Calculated properties

Sc6PdAs2S3 (C2/m) / DFT (r2SCAN) / volume 19.0 Å3/atom
barium chromium niobium oxide (Ba₂CrNbO₆) (P6₃/mmc) / r2SCAN+U / wavenumber shift per unit pressure of the highest-lying mode 6.8 cm-1/GPa / Grüneisen constant of the highest-frequency vibration 1.27 / lowest mode gamma of vibrations at 50 cm-1 or higher 0.42 / elastic bulk modulus 149 GPa
Sr-Ca-Mg compound Sr₄Ca₃Mg (P4/mmm), (001)-oriented surface, Sr termination above Ca, Sr, Ca, Sr and Mg / DFT (r2SCAN) / work function Φ 2.58 eV
C22H8F8 (P-1), H vacancy, site 2i at 0.52 0.44 0.86, in the growth that favours it most / r2SCAN+rVV10 with HSE06 band edges / formation energy at the VBM for charge state +1 2.54 eV / formation energy at the VBM for charge state 0 1.81 eV / formation energy at the VBM for charge state -1 4.79 eV
C13H13BrN2O3 (P-1) / r2SCAN+rVV10 / energy above the convex hull 273 meV atom⁻¹ / E_coh 4.88 eV atom⁻¹ / density ρ 1.74 g/cm³
zinc-blende GaN (F4̄3m) / full matrix elements in PBEsol, on HSE06's bands / μh from full matrix elements 98 cm²/Vs
palladium silver telluride (Pd₈AgTe₂) (Cm) / DFT (r2SCAN) / ωp 3.56 eV / RMS Fermi velocity 4.01 ×10⁵ m/s / interconnect figure of merit ρλ 16.3 ×10⁻¹⁶ Ω m² / minimum unscreened plasma frequency 2.65 eV / maximum Drude plasma frequency 4.27 eV / resistivity–mean free path product along the best axis 11.8 ×10⁻¹⁶ Ω m²
Ba3V2O8 (R-3m), electrons / HSE06+SOC / largest ratio of power factor to scattering time at 300 K 15 ×10¹⁰ W/(m K² s) / largest ratio of power factor to scattering time at 600 K 22 ×10¹⁰ W/(m K² s) / largest ratio of power factor to scattering time at 900 K 22 ×10¹⁰ W/(m K² s)
ErPdAs (Pnma), dilute S solute / DFT (r2SCAN) (remark: it replaces As; with a chemical potential of -0.84 eV for the replaced atom) / solution energy relative to the elemental solute -0.69 eV
M'-type YTaO₄, at 300 kelvin / DFT (r2SCAN) / phononic part of the thermal conductivity 6.5 W m-1 K-1 / κ_lat without phonon-isotope scattering 6.5 W m-1 K-1 / κph with boundary scattering for 100 nm grains 4.7 W m-1 K-1 / lattice heat diffusivity 2.6 mm²/s / CV per unit volume 2.56 MJ/(m³ K) / heat-capacity-weighted anharmonic phonon linewidth as a percentage of frequency 1.9
TiAl(101) on Hf-ended SrHfO3(010) (orthorhombic perovskite structure) / r2SCAN+rVV10 (remark: this method failed a lab check: a work of adhesion's change between two substrates) / work of separation 1.56 J m-2 / interfacial work of adhesion (bounded above by 2γ of the metal) 1.56 J m-2 / wetting angle θ 104 degrees
C₁₂H₁₀Na₂O₆P₂ (C2/c) / r2SCAN+rVV10 / H 1s orbital occupancy per atom 0.6 / VBM-referenced center of mass of the occupied H 1s partial DOS -5.78 eV / C 2p orbital occupancy per atom 2.9 / VBM-referenced center of mass of the occupied C 2p partial DOS -4.32 eV / P 3p orbital occupancy per atom 1.3 / VBM-referenced center of mass of the occupied P 3p partial DOS -5.75 eV
Hf2CuGe (P21/m), (010) surface, 5.6 Å film / DFT (r2SCAN) / average nearest-neighbour interatomic distance 2.554 angstrom / geometric slab thickness excluding atomic radii 4.295 angstrom / min. internuclear distance 2.481 angstrom
strontium calcium silver nitride (SrCa₂AgN) (P4/mmm) / r2SCAN+rVV10 / Re(ε) at 633 nm 2.9 / Im(ε) at 633 nm 3.4
silver gold telluride (AgAuTe₂) (Immm) / r2SCAN+rVV10 / E_exf per unit area 32.5 meV/Å^2 / per-atom exfoliation energy 145 meV atom⁻¹ / monolayer density of states at the Fermi level 0.49 per eV per atom / work function of the layer 4.43 eV / monolayer thickness excluding van der Waals radii 3.69 angstrom
La-Ni-Al compound LaNi₄Al (P6̄m2) / DFT (r2SCAN) / g(EF) 0.59 per eV per atom
barium strontium gold arsenide (BaSrAuAs) (F4̄3m) / r2SCAN+rVV10 / energy above the convex hull 44 meV atom⁻¹ / E_coh 3.86 eV atom⁻¹ / density ρ 7.08 g/cm³ / formation energy with SOC -1.083 eV atom⁻¹
Sr-In-Al compound Sr₈In₂Al (Immm) / DFT (r2SCAN) / imaginary part of the interband dielectric function at 3 eV 6.9 / imaginary part of the interband dielectric function at 5 eV 3.4
AgGaCr₂O₈·2H₂O (P1̄) / DFT (r2SCAN) / EFG Vzz (Cr) -0.86 ×10²¹ V/m² / η of the EFG at Cr 0.76 / absolute value of the nuclear quadrupole coupling constant of chromium 3.12 MHz / highest Cr NQR frequency 1.70 MHz
thorium cobalt silicide (Th₃CoSi₂) (Pnma) / PBEsol+DMFT at 600 K with a fixed double counting, paramagnetic / PM-state E_gap (DMFT) 0.0 eV / m*/m_DFT from DMFT 1.09 / γ per formula unit (DMFT) 16.4 mJ/(mol K²) / instantaneous on-site magnetic moment m_inst (DMFT) 1.452 μ_B / long-time local moment from DMFT 0.17 μ_B
Tl2BaNbCl8 (P2/m) / r2SCAN+rVV10 / Tl 6s orbital occupancy per atom 1.9 / VBM-referenced center of mass of the occupied Tl 6s partial DOS -4.30 eV / Tl 6p orbital occupancy per atom 0.8 / Ba 5p orbital occupancy per atom 6.0 / VBM-referenced center of mass of the occupied Ba 5p partial DOS -12.78 eV / Nb 4d orbital occupancy per atom 3.5
CaIr6Ga12 (R-3m) / DFT (r2SCAN) / unscreened free-electron (Drude) plasma energy 3.55 eV / smallest eigenvalue of the unscreened plasma frequency tensor 3.10 eV / lowest plasmon energy 16.55 eV / solar-weighted absorptance of an optically thick sample 47 % / VLT (10 nm film) 26 % / hyperbolic bandwidth 0.00 eV
cesium potassium zinc fluoride (Cs₄KZn₃F₁₂) (Im3̄m) / DFT (r2SCAN) / lightness (L*) 27 / CIELAB red-green coordinate a* 2 / yellowness (b*) -13 / CIELAB chroma C* 13
C8H7EuO9S (P-1) / r2SCAN+rVV10 / G 14.4 GPa / elastic modulus 37.8 GPa / negative ratio of transverse to axial strain 0.31 / density ρ 2.60 g/cm³ / incompressibility K 27.1 GPa / universal elastic anisotropy index 3.7